DFT results

orthorhombic NbAs (space group Cmcm) | r2SCAN+SOC | unit cell volume (Z = 12): 413.0 Å³ | volume per atom: 17.21 Å³
cubic Zn3Sc (space group Fm-3m) | LDA | unit cell volume: 234.2 Å³ | number of formula units Z: 4 | volume per atom: 14.64 Å³
orthorhombic In6Ni3La (space group Pmmn) | r²SCAN | unit cell volume: 402.6 Å³ | number of atoms in the cell: 20
CaZnSn2 (space group P4/mmm) | GGA-PBE | volume of the unit cell: 98.21 Å³ | number of formula units Z: 1